Computed values

We ran r²SCAN on orthorhombic V4CoNi3Si4 [Pmm2, orthorhombic] (P = 4 GPa) and found that its distance from vanadium to the furthest atom in its first coordination sphere is 2.969 Å and its volumetric strain is -2.046 %.